Calculated properties

When CuAlGeTe4 (space group I-4) is calculated with HSE06 hybrid DFT, the formation energy is -0.32 eV/atom. In the lab, HfO2 (phase not stated) shows a formation enthalpy of -1094 kJ/mol. We ran r2SCAN meta-GGA on HfO2 (space group P42/nmc) and found that its formation energy is -3.79 eV/atom. We ran r2SCAN meta-GGA on Be$_2$GeON$_2$ (space group Cmc2$_1$) and found that its formation energy is -1.46 eV/atom. When K$_3$NaSn$_2$O$_6$ (space group C2/m) is calculated with r2SCAN meta-GGA, the formation energy is -1.84 eV/atom. When Sr$_4$AsSe$_2$Cl (space group I4/mmm) is calculated with r2SCAN+rVV10, the formation energy is -2.20 eV/atom. When CdRhTe (space group F-43m) is calculated with r2SCAN meta-GGA, the formation energy is -0.24 eV/atom. When TaAu (space group P4/mmm) is calculated with PET-OMAD-S (machine-learned potential), the formation energy is -0.10 eV/atom. When NaV3O7 (space group C2) is calculated with r2SCAN meta-GGA, the formation energy is -2.57 eV/atom. We ran r2SCAN meta-GGA on La$_3$Ni$_4$ (space group Cmcm) and found that its formation energy is -0.27 eV/atom. We ran r2SCAN meta-GGA on MnGa$_2$Sn$_6$ (space group P$\bar{6}$2m) (remark: not the ground state) and found that its formation energy is 0.17 eV/atom. When beta-cadmium diphosphide is calculated with DFT (PBE), the formation energy is -0.16 eV/atom. We ran r2SCAN+rVV10 on RbNi2Te3 (space group P-3m1) and found that its formation energy is -0.43 eV/atom. We ran DFT (PBEsol) on Ti$_2$Nb$_2$CrN$_5$ (space group R$\bar{3}$m) (R$\bar{3}$m-type order, 14% pairs of dissimilar atoms) and found that its formation energy is -1.33 eV/atom. When TaMo2CrO6 (space group R3) is calculated with MS1 (remark: doubtful: it includes the strain energy of another functional's geometry), the formation energy is -1.75 eV/atom. When barium metaniobate (space group Pbam) is calculated with WC (remark: doubtful: it includes the strain energy of another functional's geometry), the formation energy is -3.03 eV/atom. When spinel AgIn$_5$S$_8$ is calculated with r2SCAN meta-GGA, the formation energy is -0.72 eV/atom. When La$_2$GaGe (space group Amm2) is calculated with r2SCAN meta-GGA, the formation energy is -0.86 eV/atom. We ran r2SCAN+rVV10 on Tl$_3$USb$_3$S$_8$ (space group R$\bar{3}$m) and found that its formation energy is -0.64 eV/atom. We ran r2SCAN meta-GGA on Sc$_3$Hf$_4$N$_8$ (space group C2/m) and found that its formation energy is -1.96 eV/atom. We ran MACE-MPA-0 (machine-learned potential) on Ti$_2$CoN$_2$ (space group I4/mmm) and found that its formation energy is -1.32 eV/atom. We ran r2SCAN meta-GGA on Na4WO5 (space group P-1) and found that its formation energy is -2.17 eV/atom. When Y2CoZn (space group Amm2) is calculated with r2SCAN meta-GGA, the formation energy is -0.18 eV/atom. We ran PET-MAD-S 1.6 (machine-learned potential) on Nb$_3$TeSe (space group Fmm2) (remark: doubtful: it includes the strain energy of another functional's geometry) and found that its formation energy is -0.57 eV/atom. We ran rev-vdW-DF2 on 2H-niobium ditelluride (space group P6$_3$/mmc) and found that its formation energy is -0.43 eV/atom.